Computed values

Compound & Space group & Theory & Field gradient Vzz (Mn) [×10²¹ V/m²] & Field gradient's asymmetry (Mn) & Quadrupole coupling size (Mn) [MHz] & Highest NQR line (Mn) [MHz] & Field gradient Vzz (Zn) [×10²¹ V/m²] & Field gradient's asymmetry (Zn) \\
\hline
Mn₆ZnGe₆ & #191 & r2SCAN & -6.11 & 0.33 & 48.7 & 14.3 & -4.45 & 0.00 \\